First-principles data

Formula & Space group & Theory & Result \\
\hline
orthorhombic UBC & Cmcm & MACE-MPA-0 (machine-learned potential) & volume of the unit cell 142.2 Å³; number of formula units Z 4; volume per atom 11.85 Å³ \\
orthorhombic Li-Ag-Cu compound LiAg2Cu2 & Cmcm & r2SCAN meta-GGA & volume of the unit cell 284.4 Å³; number of atoms in the cell 20 \\
monoclinic Ti-Mo-Co compound TiMo4Co & C2/m & EAM (force field) & volume of the unit cell 184.1 Å³; number of atoms in the cell 12 \\
cubic Ti-Pd compound Ti3Pd & Pm-3n & r2SCAN meta-GGA & unit cell volume (Z = 2) 128.3 Å³ \\